barium zinc fluoride (BaZnF4) (Pnma, orthorhombic) was studied in DFT (r2SCAN), where its electron Frohlich coupling equals 4.47, its electron polaron binding equals 189 meV, its electron polaron mass equals 1.6 m_e and its mean longitudinal polar phonon equals 40 meV.
Within DFT (r2SCAN), YRbS4 (P4/nbm, tetragonal) is found to have a field gradient Vzz (S) of 25.8 ×10²¹ V/m², a field gradient's asymmetry (S) of 0.06, a quadrupole coupling size (S) of 43.4 MHz and a highest NQR line (S) of 21.7 MHz.
A neutral Al vacancy in V3Al (Pm-3n) (Al-rich) was studied in DFT (r2SCAN) (remark: ends as V on Al's site beside a vacancy of V), where its defect formation energy equals 3.53 eV.
InSbTe2 (P4/mmm, tetragonal) was studied in DFT (PBEsol), where its energy relative to the R-3m order equals 2.975 meV/atom.
Na2PbSnCl6 (R3) was studied in DFT-LDA, where its hole mass (harmonic mean over directions) equals 1.561 m_e.
Within r2SCAN with HSE06 band edges, the V(Sn) defect in SnZnCu2SeS3 (P1, triclinic) (defect formation energy minimized over growth conditions) (remark: further charges may be stable) is found to have a formation energy with Fermi level at valence band top (charge -4) of 7.85 eV.
Within LDA (VWN), CrMn2Pt (Fm-3m) (remark: doubtful) is found to have a density of states within about 0.2 eV of the Fermi level of 1.101 states/eV per atom, a mean Fermi velocity of 3.001 10⁵ m/s, a spin polarisation near the Fermi level of -15.19 % and a largest spin moment on one atom of 3.539 μB.
Ga6La12C (R-3, rhombohedral) was studied in DFT (r2SCAN), where its electrons per atom (filled shells, Ga 4p) equals 2.1, its band centre from the Fermi level (filled shells, Ga 4p) equals -1.11 eV, its electrons per atom (filled shells, C 2p) equals 3.0 and its band centre from the Fermi level (filled shells, C 2p) equals -2.17 eV.
PdHgKF6 (C2, monoclinic) was studied in DFT (r2SCAN), where its electrons per atom (filled shells, K 3p) equals 6.0, its band centre from the valence band top (filled shells, K 3p) equals -11.20 eV, its electrons per atom (filled shells, Hg 5d) equals 9.9, its band centre from the valence band top (filled shells, Hg 5d) equals -4.96 eV, its electrons per atom (filled shells, Pd 4d) equals 7.9 and its band centre from the valence band top (filled shells, Pd 4d) equals -2.97 eV.
cubic lead titanium oxide was studied in vdW-DF3-opt1 (remark: without LO-TO splitting), where its top optical phonon equals 490 cm⁻¹. Experiment gives PbTiO3 (tetragonal, P4mm) a highest zone-centre phonon of 794 cm⁻¹ (single crystal, A1(LO3) mode, Raman).
Within HSE06+SOC, the interface of AlN with In0.125Al0.875N (substrate: Al0.1875Ga0.8125N(0001)) (remark: this method failed a lab check: barrier for holes) is found to have a hole barrier from the first layer into the second of -0.031 eV.
Within DFT (r2SCAN), RuFeV6 (Cmmm, orthorhombic) is found to have a nearest neighbours (V–V) of 2.53 Å, a nearest neighbours (V–Fe) of 2.54 Å and a nearest neighbours (V–Ru) of 2.55 Å.